DFT results

At the PBEsol level, a Rh atom occupying a Si lattice site (Rh_Si) in chalcopyrite P2SiZn [I-42d] (1 of 8 replaced) (remark: doubtful: the moment doesn't fit the electron count, so bands are partly filled on this k-mesh) shows a net spin moment of the cell of 0.769 μB and a largest spin moment on one atom of 0.227 μB.

According to WC, Li substituting for V in scheelite-type ScVO4 [I41/a] (1 in 10) has a net spin moment of the cell of 4 μB and a largest spin moment on one atom of 0.712 μB.

At the PBEsol+D3(BJ) level, a neutral aluminum-on-bismuth antisite in AlBiO$_{4}$ [Cmmm] (calculated in a cell of 24 atoms) (remark: doubtful: the moment doesn't fit the electron count, so bands are partly filled on this k-mesh) shows a net spin moment of the cell of 1.788 μB and a largest spin moment on one atom of 0.605 μB.

At the r2SCAN level, a Mo atom occupying an Al lattice site (Mo_Al) in zinc blende AlN (1 of 16 replaced) shows a net spin moment of the cell of 3 μB.

At the r2SCAN level, a neutral Mg vacancy defect (Vac_Mg) (site 1 of 2) in rhombohedral Cd2Mg2O7Zn3 [R3m] (supercell of 42 atoms) (remark: doubtful: the moment doesn't fit the electron count, so bands are partly filled on this k-mesh) shows a net spin moment of the cell of 1.899 μB and a largest spin moment on one atom of 0.332 μB.

According to mBEEF, V substituting for Mg in MgO [Fm-3m] (1 in 27) has a net spin moment of the cell of 3 μB and a largest spin moment on one atom of 2.666 μB.

At the r2SCAN+rVV10 level, a Pt atom occupying a Zn lattice site (Pt_Zn) in wurtzite SeZn [P6_3mc] (1 of 18 replaced) shows a net spin moment of the cell of 2 μB and a largest spin moment on one atom of 0.869 μB.

At the r2SCAN level, a Sb atom occupying a Hg lattice site (Sb_Hg) in tetragonal Ag2HgS4Si [I-42m] (1 of 4 replaced) (remark: doubtful: the moment doesn't fit the electron count, so bands are partly filled on this k-mesh) shows a net spin moment of the cell of 0.521 μB and a largest spin moment on one atom of 0.192 μB.

At the r2SCAN level, an As atom occupying a Se lattice site (As_Se) (site 1 of 2) in monoclinic Ag2Ga2PoSe3 [C2] (1 of 12 replaced) (remark: doubtful) shows a net spin moment of the cell of 0.334 μB and a largest spin moment on one atom of 0.083 μB.

At the LDA level, a Mo atom occupying a Sb lattice site (Mo_Sb) (3-fold site) in monoclinic AsS2Sb2 [C2/m] (1 of 12 replaced) shows a net spin moment of the cell of 2.979 μB and a largest spin moment on one atom of 1.999 μB.

According to PBEsol, a Bi atom occupying a Zn lattice site (Bi_Zn) (site 3 of 5) in monoclinic ordered Cd0.375Zn0.625S0.625Se0.375 [Pm] (1 of 10 replaced) (remark: doubtful: the moment doesn't fit the electron count, so bands are partly filled on this k-mesh) has a net spin moment of the cell of 0.704 μB and a largest spin moment on one atom of 0.189 μB.

According to AM05, a neutral Cs vacancy defect (Vac_Cs) in trigonal Br3CsK2 [P-3m1] (supercell of 24 atoms) has a net spin moment of the cell of 0.977 μB and a largest spin moment on one atom of 0.112 μB.

According to LDA, Zn substituting for Ga in hexagonal YGaO3 [P63cm] (1 in 6) has a net spin moment of the cell of 1 μB and a largest spin moment on one atom of 0.179 μB.

According to r2SCAN, a Bi atom occupying a Li lattice site (Bi_Li) in rhombohedral FeLa2LiO6 [R-3] (1 of 4 replaced) (remark: not the ground state; doubtful) has a net spin moment of the cell of 16 μB.

According to TPSS, an Ir atom occupying a Si lattice site (Ir_Si) in reidite (O4SiZr) [I4_1/a] (with 12.5% iridium) has a net spin moment of the cell of 1 μB and a largest spin moment on one atom of 0.610 μB.

According to r2SCAN, a Fe atom occupying a Sn lattice site (Fe_Sn) in chalcopyrite P2SnZn [I-42d] (1 of 8 replaced) has a net spin moment of the cell of 4 μB and a largest spin moment on one atom of 3.361 μB.

According to r2SCAN, a Pb atom occupying a P lattice site (Pb_P) (site 2 of 4) in triclinic P4RuSi4 [P1] (1 of 16 replaced) has a net spin moment of the cell of 1 μB and a largest spin moment on one atom of 0.186 μB.

At the SCAN level, neutral antisite Si on the vanadium sublattice (Si_V) in monoclinic MgO5SiV [Cc] (supercell of 32 atoms) shows a net spin moment of the cell of 3 μB and a largest spin moment on one atom of 1.011 μB.

According to r2SCAN, W substituting for Si in In2Si2O7 [C2/m] (16.7% W) has a net spin moment of the cell of 1.926 μB and a largest spin moment on one atom of 0.795 μB.

According to r2SCAN, a W atom occupying a Sn lattice site (W_Sn) in 2H-S2Sn (1 of 9 replaced) has a net spin moment of the cell of 2 μB and a largest spin moment on one atom of 1.404 μB.

According to r2SCAN, a Be atom occupying a Si lattice site (Be_Si) (site 2 of 4) in triclinic O2Si [P1] (1 of 8 replaced) has a net spin moment of the cell of 2 μB, a largest spin moment on one atom of 0.550 μB and a median energy of the optical transitions of 2.346 eV.

According to PBEsol, P substituting for S in Li4SSe [P4/mmm] (1 in 4) has a net spin moment of the cell of 1 μB and a largest spin moment on one atom of 0.363 μB.

According to r2SCAN, Fe substituting for Ga (site 1 of 4) in In4Ga4SSe7 [Cm] (1 in 8) has a net spin moment of the cell of 4.933 μB and a largest spin moment on one atom of 3.640 μB.

According to PBEsol, Br substituting for S (next to 2 Te and 1 Zr) in a sheet of ZrTeS4 (1 in 48) has a net spin moment of the cell of 0.999 μB and a largest spin moment on one atom of 0.098 μB.

According to rVV10, Nb substituting for Ta in Ta2WVS8 [P-6m2] (1 in 6) (remark: doubtful) has a net spin moment of the cell of 4.501 μB.

According to revTPSS, a Cd atom occupying an In lattice site (Cd_In) (site 1 of 2) in InO4V-I (1 of 4 replaced) has a net spin moment of the cell of 1.001 μB and a largest spin moment on one atom of 0.340 μB.

According to LDA, Ga substituting for Zn in HgZnTe2 [P63mc] (1 in 8) (remark: doubtful) has a net spin moment of the cell of 0.000 μB and a largest spin moment on one atom of 0.000 μB.

At the mTASK level, a Te atom occupying a Ga lattice site (Te_Ga) in wurtzite AsGa [P6_3mc] (1 of 18 replaced) shows a net spin moment of the cell of 1 μB and a largest spin moment on one atom of 0.270 μB.

At the r2SCAN+D3(BJ)-ATM level, a C atom occupying a S lattice site (C_S) in cubic Ag4O4STe [P2_13] (1 of 4 replaced) (remark: doubtful: the moment doesn't fit the electron count, so bands are partly filled on this k-mesh) shows a net spin moment of the cell of 1.783 μB and a largest spin moment on one atom of 0.179 μB.

According to PBEsol, Ba substituting for Rb (site 2 of 2) in CsRb4I5 [R-3m] (1 in 12) (remark: doubtful: the moment doesn't fit the electron count, so bands are partly filled on this k-mesh) has a net spin moment of the cell of 0.778 μB and a largest spin moment on one atom of 0.139 μB.

According to HSE06, an Ir atom occupying a Pd lattice site (Ir_Pd) in orthorhombic MgNiO4Pd [Imma] (1 of 4 replaced) (remark: doubtful) has a net spin moment of the cell of 7 μB and a largest spin moment on one atom of 1.691 μB.

According to r2SCAN+rVV10, a Mn atom occupying a Hf lattice site (Mn_Hf) in orthorhombic HfO3Sr [Pnma] (1 of 8 replaced) has a net spin moment of the cell of 3 μB and a largest spin moment on one atom of 2.661 μB.